DFT results

Zn₂(O₂)F₄ (C2/m, no. 12) was studied in r²SCAN+rVV10, where its in-plane conduction-band effective mass equals 18 m_0, its density-of-states mass of conduction electrons equals 8.6 m_0, its conduction band effective density of states Nc at 300 K equals 6.3e+20 per cm³, its splitting between the lowest CB and the next like-spin CB equals 0.01 eV, its mh* (DOS) equals 34 m_0 and its NV (300 K) equals 5e+21 per cm³.
PbIn₂I₂Br₂ (C2/m, no. 12) was studied in r²SCAN+rVV10, where its in-plane conduction-band effective mass equals 0.46 m_0, its density-of-states mass of conduction electrons equals 0.86 m_0, its conduction band effective density of states Nc at 300 K equals 2e+19 per cm³, its energy of the next conduction band above the lowest one equals 1.11 eV, its hole effective mass mh* equals 0.67 m_0 and its in-plane mh* equals 0.55 m_0.
Within r²SCAN+rVV10, HfTeS₄ (C2/m, no. 12) is found to have an in-plane conduction-band effective mass of 0.28 m_0, a density-of-states mass of conduction electrons of 0.86 m_0, a conduction band effective density of states Nc at 300 K of 2e+19 per cm³, an energy of the next conduction band above the lowest one of 0.22 eV, a hole effective mass mh* of 0.32 m_0 and an in-plane mh* of 0.24 m_0.
HgB₄O₆F₂ (P1̄, no. 2) was studied in DFT (r2SCAN), where its in-plane conduction-band effective mass equals 0.95 m_0, its density-of-states mass of conduction electrons equals 1.1 m_0, its conduction band effective density of states Nc at 300 K equals 2.9e+19 per cm³, its energy of the next conduction band above the lowest one equals 0.35 eV, its hole effective mass mh* equals 5.2 m_0 and its in-plane mh* equals 4.0 m_0.
Within r²SCAN+U+rVV10, nickel selenite (C2/m, no. 12) is found to have an in-plane conduction-band effective mass of 1.7 m_0, a density-of-states mass of conduction electrons of 3.0 m_0, a conduction band effective density of states Nc at 300 K of 1.3e+20 per cm³, a splitting between the lowest CB and the next like-spin CB of 0.21 eV, a hole effective mass mh* of 6.7 m_0 and an in-plane mh* of 4.9 m_0.
Al2SnCl8 (C2/c) was studied in r²SCAN+rVV10, where its in-plane conduction-band effective mass equals 1.8 m_0, its density-of-states mass of conduction electrons equals 4.6 m_0, its conduction band effective density of states Nc at 300 K equals 2.5e+20 per cm³, its energy of the next conduction band above the lowest one equals 0.00 eV, its hole effective mass mh* equals 4.5 m_0 and its in-plane mh* equals 4.1 m_0.
C₄H₈Li₂O₈ (P1̄, no. 2) was studied in r²SCAN+rVV10, where its in-plane conduction-band effective mass equals 6.6 m_0, its density-of-states mass of conduction electrons equals 5.9 m_0, its conduction band effective density of states Nc at 300 K equals 3.6e+20 per cm³, its energy of the next conduction band above the lowest one equals 0.23 eV, its hole effective mass mh* equals 3.4 m_0 and its in-plane mh* equals 4.1 m_0.
Within r²SCAN+rVV10, C₂H₃CuN₄ (P2₁/c, no. 14) is found to have an in-plane conduction-band effective mass of 4.0 m_0, a density-of-states mass of conduction electrons of 4.8 m_0, a conduction band effective density of states Nc at 300 K of 2.7e+20 per cm³, an energy of the next conduction band above the lowest one of 0.00 eV, a hole effective mass mh* of 3.8 m_0 and an in-plane mh* of 2.6 m_0.
Within r²SCAN+rVV10, AsPO₄ (Pnma, no. 62) is found to have an in-plane conduction-band effective mass of 1.7 m_0, a density-of-states mass of conduction electrons of 4.0 m_0, a conduction band effective density of states Nc at 300 K of 2e+20 per cm³, an energy of the next conduction band above the lowest one of 0.00 eV, a hole effective mass mh* of 4.2 m_0 and an in-plane mh* of 4.6 m_0.
TlOsOCl₄ (C2/m, no. 12) was studied in r²SCAN+rVV10, where its in-plane conduction-band effective mass equals 2.2 m_0, its density-of-states mass of conduction electrons equals 3.0 m_0, its conduction band effective density of states Nc at 300 K equals 1.3e+20 per cm³, its splitting between the lowest CB and the next like-spin CB equals 0.71 eV, its hole effective mass mh* equals 0.60 m_0 and its in-plane mh* equals 0.41 m_0.
Within r²SCAN+U+rVV10, MnICl (P2₁/m, no. 11) is found to have an in-plane conduction-band effective mass of 1.2 m_0, a density-of-states mass of conduction electrons of 4.7 m_0, a conduction band effective density of states Nc at 300 K of 2.5e+20 per cm³, a splitting between the lowest CB and the next like-spin CB of 0.18 eV, a hole effective mass mh* of 0.81 m_0 and an in-plane mh* of 0.57 m_0.
TlCdCl₂F (P2₁/m, no. 11) was studied in r²SCAN+rVV10, where its in-plane conduction-band effective mass equals 0.48 m_0, its density-of-states mass of conduction electrons equals 1.4 m_0, its conduction band effective density of states Nc at 300 K equals 4.4e+19 per cm³, its energy of the next conduction band above the lowest one equals 0.46 eV, its hole effective mass mh* equals 2.5 m_0 and its in-plane mh* equals 2.7 m_0.
layered monoclinic germanium disulfide was studied in r²SCAN+rVV10, where its in-plane conduction-band effective mass equals 0.62 m_0, its density-of-states mass of conduction electrons equals 1.8 m_0, its conduction band effective density of states Nc at 300 K equals 6e+19 per cm³, its energy of the next conduction band above the lowest one equals 0.00 eV, its hole effective mass mh* equals 2.9 m_0 and its in-plane mh* equals 2.1 m_0.
KNb₂Cl₁₁ (P1̄, no. 2) was studied in r²SCAN+rVV10, where its in-plane conduction-band effective mass equals 1.5 m_0, its density-of-states mass of conduction electrons equals 2.8 m_0, its conduction band effective density of states Nc at 300 K equals 1.2e+20 per cm³, its energy of the next conduction band above the lowest one equals 0.01 eV, its hole effective mass mh* equals 5.0 m_0 and its in-plane mh* equals 3.4 m_0.
Within r²SCAN+rVV10, barium ditelluride (C2/m, no. 12) is found to have an in-plane conduction-band effective mass of 0.41 m_0, a density-of-states mass of conduction electrons of 0.56 m_0, a conduction band effective density of states Nc at 300 K of 1.1e+19 per cm³, an energy of the next conduction band above the lowest one of 0.70 eV, a hole effective mass mh* of 0.33 m_0 and an in-plane mh* of 0.29 m_0.
AuAt (C2/m, no. 12) was studied in r²SCAN+rVV10, where its in-plane conduction-band effective mass equals 0.31 m_0, its density-of-states mass of conduction electrons equals 0.33 m_0, its conduction band effective density of states Nc at 300 K equals 4.7e+18 per cm³, its energy of the next conduction band above the lowest one equals 0.51 eV, its hole effective mass mh* equals 0.37 m_0 and its in-plane mh* equals 0.33 m_0.
Within r²SCAN+rVV10, SrHg2Br6 (C2/m) is found to have an in-plane conduction-band effective mass of 0.26 m_0, a density-of-states mass of conduction electrons of 0.30 m_0, a conduction band effective density of states Nc at 300 K of 4.2e+18 per cm³, an energy of the next conduction band above the lowest one of 0.89 eV, a hole effective mass mh* of 0.84 m_0 and an in-plane mh* of 0.65 m_0.
TlNBr (P2₁/c, no. 14) was studied in r²SCAN+rVV10, where its in-plane conduction-band effective mass equals 0.92 m_0, its density-of-states mass of conduction electrons equals 2.2 m_0, its conduction band effective density of states Nc at 300 K equals 8.4e+19 per cm³, its energy of the next conduction band above the lowest one equals 0.00 eV, its hole effective mass mh* equals 0.80 m_0 and its in-plane mh* equals 0.54 m_0.